1. ZnSr2S3 (Pnma), antisite Zn on the S sublattice (Zn_S), on the 4c site with fractional coordinates (0.01, 0.25, 0.4): r2SCAN with HSE06 band edges ZPL energy for electron capture by the +2 charge state 1.93 eV, structural relaxation energy after a defect of charge +2 captures an electron 0.70 eV, average phonon energy ⟨ħω⟩ for electron trapping at a defect of charge +2 24 meV, Huang–Rhys factor (lower bound) for electron capture in the +2 charge state 28.5, classical barrier for nonradiative electron capture in the +2 charge state 0.55 eV, peak photon energy emitted if electron capture by the +2 charge state is radiative 1.23 eV
2. SnNa2K3P3 (Cmce), Al-for-Sn substitution (Al_Sn): r2SCAN+rVV10 with HSE06 band edges (remark: further charges may be stable) ZPL energy for electron capture by the 0 charge state 1.00 eV, structural relaxation energy after a defect of charge 0 captures an electron 0.34 eV, average phonon energy ⟨ħω⟩ for electron trapping at a defect of charge 0 27 meV, Huang–Rhys factor (lower bound) for electron capture in the 0 charge state 12.8, classical barrier for nonradiative electron capture in the 0 charge state 0.32 eV, peak photon energy emitted if electron capture by the 0 charge state is radiative 0.66 eV
3. TiSn3O8 (Immm), Al on Ti's site: r2SCAN with HSE06 band edges (remark: further charges may be stable) ZPL energy for electron capture by the 0 charge state 2.99 eV, structural relaxation energy after a defect of charge 0 captures an electron 1.00 eV, average phonon energy ⟨ħω⟩ for electron trapping at a defect of charge 0 57 meV, Huang–Rhys factor (lower bound) for electron capture in the 0 charge state 17.6, classical barrier for nonradiative electron capture in the 0 charge state 0.99 eV, peak photon energy emitted if electron capture by the 0 charge state is radiative 1.99 eV
4. HfS2 (Fd-3m), Fe on Hf's site: r2SCAN with HSE06 band edges (remark: further charges may be stable) ZPL energy for electron capture by the +1 charge state 0.99 eV, structural relaxation energy after a defect of charge +1 captures an electron 0.33 eV, average phonon energy ⟨ħω⟩ for electron trapping at a defect of charge +1 29 meV, Huang–Rhys factor (lower bound) for electron capture in the +1 charge state 11.1, classical barrier for nonradiative electron capture in the +1 charge state 0.34 eV, peak photon energy emitted if electron capture by the +1 charge state is radiative 0.67 eV